Simulation summary

compound & space group & theory & remark & result \\
\hline
cubic strontium indium oxide Sr$_{6}$In$_{2}$O & Fm$\bar{3}$m & HSE12s & - & volume of the unit cell 1233 Å³; number of formula units Z 4; volume per atom 34.24 Å³ \\
tetragonal NaLi$_{2}$CuTiSe$_{4}$ & P$\bar{4}$2m & PET-MAD-S 1.6 (machine-learned potential) & - & conventional cell volume 222.0 Å³; number of formula units Z 1; volume per atom 24.67 Å³ \\
hexagonal calcium silicide CaSi$_{2}$ & P6$_{3}$/mmc & r2SCAN meta-GGA & - & conventional cell volume (6 atoms) 125.6 Å³ \\
YAlO3 & R-3 & DFT (PBEsol) & - & cell volume V (hexagonal axes, Z = 6) 335.8 Å³ \\
cubic rubidium sodium lithium sulfide Rb$_{3}$NaLi$_{4}$S$_{4}$ & P$\bar{4}$3m & DFT (PBE) & - & conventional cell volume 327.5 Å³; number of formula units Z 1 \\
triclinic CaAs$_{2}$S$_{4}$ & P1 & r2SCAN+rVV10 & - & unit cell volume (Z = 1) 164.6 Å³ \\
monoclinic calcium silver nitride Ca$_{5}$Ag$_{2}$N$_{2}$ & C2/m & r2SCAN+rVV10 & - & cell volume V (Z = 2) 447.5 Å³; volume per atom 24.86 Å³ \\
orthorhombic Tb$_{6}$OsIr intermetallic & Amm2 & r2SCAN meta-GGA & - & cell volume 428.6 Å³; number of atoms in the cell 16 \\
tetragonal PdInGa intermetallic & P4/nmm & r2SCAN meta-GGA & - & volume of the unit cell (Z = 2) 116.8 Å³ \\
monoclinic rubidium cobalt platinum selenide Rb$_{2}$CoPt$_{2}$Se$_{4}$ & C2/m & r2SCAN+rVV10 & - & unit cell volume (18 atoms) 471.8 Å³ \\
monoclinic palladium gallium antimonide Pd$_{2}$GaSb & P2$_{1}$/c & r2SCAN meta-GGA & - & cell volume V (Z = 4) 286.4 Å³; volume per atom 17.90 Å³ \\
rhombohedral CdNi intermetallic & R$\bar{3}$m & vdW-DF-C09 & - & volume of the conventional unit cell (hexagonal axes, 18 atoms) 269.4 Å³ \\
rhombohedral Ga$_{4}$BNP$_{4}$ & R3m & DFT (PBEsol) & - & unit cell volume (hexagonal axes, Z = 3) 495.2 Å³; volume per atom 16.51 Å³ \\
tetragonal Nb$_{3}$FeRh$_{2}$ intermetallic & P4/mmm & HSE03 & doubtful & unit cell volume 92.57 Å³; number of formula units Z 1 \\
In3PAsBi & Imm2 & DFT-LDA & - & conventional cell volume 352.7 Å³; number of atoms in the cell 12 \\
cubic hafnium zirconium nitride Hf$_{3}$ZrN$_{4}$ & Pm$\bar{3}$m & r2SCAN meta-GGA & - & unit cell volume 93.60 Å³; number of formula units Z 1 \\